Q: What does HSE give for RbBiP2S6 in P21?
A: The calculated lowest direct bandgap is 3.20 eV.

Q: What does Boltzmann equation in PET-MAD (on a structure that the potential relaxed and DFT didn't) give for ZnGaSbTe in R3m, #160 (temperature: 300, grain: 50)?
A: The thermal-conductivity-weighted median phonon mean free path at room temperature from the BTE with a machine-learning interatomic potential is 196.8 nm and the orientationally averaged lattice thermal conductivity κ_lat with grain-boundary scattering (d = 50 nm, T = 300 K, ML potential, BTE) is 5.3 W/mK.

Task: estimate the PET-OMAD-S (machine-learned potential) result for Ga3AlP4 in I-42m, #121.
Answer: V/N 20.2 Å³/atom

Q: What does constrained RPA (on r²SCAN's bands without spin) give for elpasolite Rb2KFeF6 (bands: r2scan)?
A: The cRPA Hubbard U for the frontier d bands is 6.9 eV, the cRPA Hund's coupling J for the frontier d bands is 0.55 eV, the frontier d-band interaction-to-bandwidth ratio U/W (cRPA) is 2.68 and the ratio of the intersite electron-transfer energy cost to the hopping-induced orbital broadening is 58.32.

Task: estimate the GGA-PBE result for TaRe in Fd-3m.
Answer: density ρ 18.67 g/cm^3, energy of cohesion 8.16 eV/atom and D(EF) 0.75 per eV per atom

Q: What does an independent-particle absorption spectrum (r²SCAN+rVV10, shifted to HSE06's gap) give for TeI2 in C2/m, #12?
A: The optical birefringence at 589 nm is 2.485, the n(589 nm) is 3.66 and the calculated absorption onset offset E_onset − Eg is 0.38 eV.

Q: What does r²SCAN give for Li5Pd6Pb3 in Cm?
A: The magnetic moment is 0.00 μ_B/atom.

Q: What does PET-OMAD, Reuss's bound at 300 K (on a structure that the potential relaxed and DFT didn't) give for Hf2Si in I4/mcm?
A: The MLIP-predicted bulk modulus (Reuss average) at room temperature is 121 GPa.

Task: estimate the GGA-PBE result for WB2 in Pmmn, #59.
Answer: ΔHf -0.36 eV/atom

Task: estimate the r²SCAN+U result for Mn2GeO6 in P4_2/mnm, #136.
Answer: ΔHf -1.86 eV/atom

Q: What does GGA-PBEsol give for the (0001) surface of Mg3Sn in P63/mmc (5.2 Å film) (remark: doubtful)?
A: The electronic DOS in a window of about ±0.2 eV centered on the Fermi energy is 0.556 states/eV per atom.

Task: estimate the r²SCAN+rVV10 result for CsIn5Te8 in C2/m, #12.
Answer: magnetic moment 0.00 μ_B/atom